DFT results

BaMg₂O₃ in Immm
functional: rigid-ion Morse (force field)
conventional cell volume (12 atoms): 160.0 Å³

LiNd₂AgP₄ in P4̄m2
functional: PBE
conventional cell volume (Z = 1): 151.9 Å³